crystal & space group & functional & calculated bandgap [eV] \\
\hline
CsSeO2F & Pnma & DFT (r2SCAN) & 3.13 \\
orthorhombic Cs$_2$RbSrF$_5$ & Immm, orthorhombic & hybrid DFT (HSE06) & 7.14 \\
rhombohedral BaCaAsI & R3m, rhombohedral & r2SCAN+rVV10 & 1.58 \\
tetragonal CaAl$_2$Se$_4$ & I422, tetragonal & r2SCAN+rVV10 & 3.26 \\